DFT results

formula & symmetry & functional & result \\
\hline
yttrium manganese copper silicide YMnCuSi$_{2}$ & I$\bar{4}$m2, #119 & r2SCAN + spin-orbit coupling & Cu orbital moment for magnetization along the c axis 0.004 μ_B; orbital contribution to the Cu magnetic moment with spins oriented along the a axis 0.003 μ_B \\
rubidium sodium manganese fluoride Rb$_{2}$NaMnF$_{6}$ & I4/mmm, #139 & r2SCAN+U & magnetic polarization J 0.31 T \\
tetragonal YSi$_{2}$(001) deposited on Bi$_{2}$O$_{2}$Se(112) & - & r2SCAN+rVV10 & minimum distance across the interface d$_{min}$ 1.68 Å \\
ordered ZnTe$_{0.2}$Se$_{0.8}$ & I$\bar{4}$m2, #119 & r2SCAN & dω_max/dP 4.2 cm-1/GPa; mode Grüneisen parameter γ of the highest optical phonon 1.12; minimum phonon Gruneisen parameter with a low-frequency cutoff of 50 cm-1 -0.9; elastic bulk modulus 62 GPa \\
intermetallic Nb$_{5}$Ga$_{4}$ & P6$_{3}$/mcm, #193 & r2SCAN & average on-site force constant of Nb 191 N/m; average on-site force constant of Ga 163 N/m \\
YbBPO$_{5}$ & P3$_{2}$21, #154 & r2SCAN & shear elastic modulus 58.6 GPa; Young's modulus (Y) 149 GPa; Poisson's ratio σ 0.27; calculated density 5.66 g cm⁻³; hydrostatic bulk modulus 110 GPa; universal anisotropy 0.42 \\
lanthanum gallium germanide La$_{3}$Ga$_{3}$Ge & Imm2, #44 & r2SCAN & Ga 4p PDOS per atom integrated over occupied states 2.2; barycentre of the filled part of the Ga 4p band referenced to the Fermi energy -1.99 eV; Ge 4s PDOS per atom integrated over occupied states 1.2; barycentre of the filled part of the Ge 4s band referenced to the Fermi energy -8.71 eV; Ge 4p PDOS per atom integrated over occupied states 2.8; barycentre of the filled part of the Ge 4p band referenced to the Fermi energy -2.69 eV \\
hafnium telluride HfTe$_{3}$ & P2$_{1}$/m, #11 & rev-vdW-DF2 & net magnetization 0.00 μ_B/atom \\